Calculated properties

ScCoGa [P-62m] / r2SCAN / Fermi-level DOS projected onto Sc 3d orbitals (per eV per Sc atom) 0.52 / Fermi-level DOS projected onto Co 3d orbitals (per eV per Co atom) 0.61 / Fermi-level DOS projected onto Ga 4s orbitals (per eV per Ga atom) 0.024 / Fermi-level DOS projected onto Ga 4p orbitals (per eV per Ga atom) 0.44
Cu4 Ge4 Sc3 [Immm] / r2SCAN / λ 0.17 / relative contribution of the three lowest phonon branches to λ 21 % / superconducting critical temperature Tc 0.00 K / anisotropic superconducting transition temperature 0.00 K / phonon-enhanced Sommerfeld coefficient 5.9 mJ/(K² mol of formula units) / N(EF) for both spins 0.19 per eV per atom
Ca2 O4 Zr1 [Pbam], electrons / HSE06 with spin–orbit coupling / S at carrier concentration 1e+18 cm⁻³ and T = 600 K -613 μV/K / S at carrier concentration 1e+19 cm⁻³ and T = 600 K -416 μV/K / S at carrier concentration 1e+20 cm⁻³ and T = 600 K -228 μV/K / S at carrier concentration 1e+21 cm⁻³ and T = 600 K -88 μV/K
film of orthorhombic Sr2In2O5(100) on fluorite thorium dioxide (110) / r2SCAN+rVV10 with HSE06 band edges / valence band offset (Sr2In2O5 relative to ThO2) 0.80 eV / conduction band offset (Sr2In2O5 relative to ThO2) -2.94 eV
Ba1 In3 Pt2 [C2/m] / r2SCAN / density of states at the Fermi level with spin-orbit coupling 0.40 per eV per atom
Ag3 Se4 Ti1 [P-43m] / Meep, on r2SCAN / wire-grid polarizer extinction ratio at 193 nm 22.7 dB / wire-grid transmittance T at λ = 193 nm 32 %
PrCo2As2 [I4/mmm] / r2SCAN / volume-normalized absorption cross section of a small nanosphere in water (400–700 nm) 18 μm²/μm³ / volume-normalized absorption cross section of a small nanosphere in water (700–1350 nm) 6.7 μm²/μm³
Al4 In1 Sb5 [I-4m2], -1.6% equibiaxial strain in (001) / TASK / theoretical direct gap Eg,dir 1.962 eV
Br6 P1 Sc4 [Pbam] / r2SCAN+rVV10 / Vzz(P) -0.58 ×10²¹ V/m² / quadrupole asymmetry parameter for phosphorus 0.01
Ca6 Si1 Zn5 [Cmmm] / r2SCAN / average Bader volume of Ca 15.1 Å3 / average Bader volume of Zn 32.0 Å3 / average Bader volume of Si 38.3 Å3
O8 Th3 Zr1 [R-3m] / HSE06 / theoretical direct band gap 5.60 eV / theoretical band gap in the presence of spin-orbit coupling 5.57 eV
D019 Fe3Ga [P63/mmc] / r2SCAN / theoretical band gap 0.0 eV
γ-H4NBr [P4/nmm], uniaxial [100] strain of +1.5% / r2SCAN+D3(BJ) / lowest optical phonon frequency at Γ (imaginary shown as negative) 72.08 1/cm
Be3 Hg2 S6 Zn1 [P3m1] / PBEsol / lowest optical phonon frequency at Γ (imaginary shown as negative) 14.55 1/cm
aluminum niobium titanium oxide glass (Al0.5Nb0.35Ti0.15O1.925) / r2SCAN+rVV10 (remark: a learned potential made the glass) / Cahill minimum lattice thermal conductivity at 300 K 1.1 W m-1 K-1 / glass-limit thermal conductivity from Cahill's formula for T ≫ ΘD 1.4 W m-1 K-1 / longitudinal sound velocity 6.14 km s⁻¹ / transverse sound velocity 3.34 km s⁻¹
Co5NiPt3 [P31m] / HSE06 (remark: doubtful: the reference from which the result counts may be unsound) / ΔH_mix relative to Ni2Pt (P-3m1) and Co2Pt (P-3m1) -71.31 meV atom⁻¹
brownmillerite Ca2FeAlO5 / r2SCAN+U / theoretical energy gap of the non-polar reference 2.11 eV
C15H14O4S [P-1] / r2SCAN+rVV10 / ⟨q_Bader⟩(C) 0.09 e / ⟨q_Bader⟩(H) 0.08 e / ⟨q_Bader⟩(O) -1.28 e / ⟨q_Bader⟩(S) 2.62 e
MnAu2(CN)8·8H2O [P-1] / r2SCAN+rVV10 / shear modulus G 7.5 GPa / E 19.8 GPa / Poisson's ratio σ 0.32 / ρ_calc 2.57 g cm⁻³ / bulk modulus 15.6 GPa / universal anisotropic index 3.8
Bi1 Nb3 Ni1 O13 Pb3 [P31] / r2SCAN / volume 14 Å³ per atom
trigonal calcium iodide (0001) covered by orthorhombic molybdenum trioxide (100) / r2SCAN+rVV10 / interfacial work of separation 0.165 J/m2 / d_min (film–substrate) 3.41 Å / dipole potential step across the interface 0.195 eV
Hg1 K1 Pu1 S3 [Cmcm] / r2SCAN+rVV10 / volume 26 Å³ per atom
Au2 Ca1 Sc1 [P4/mmm] / r2SCAN / real part of the dielectric function at 633 nm -2.6 / imaginary part of the dielectric constant at a wavelength of 633 nm 4.3
arsenopyrite-type FeAsTe / N12 / formation energy from the elements -0.4 eV/atom